DFT results

[optPBE-vdW] BiOF [P63mc]: cell volume V (Z = 2) = 87.94 Å³
[optB88-vdW] marcasite IrN2: cell volume V (6 atoms) = 55.89 Å³, volume per atom = 9.314 Å³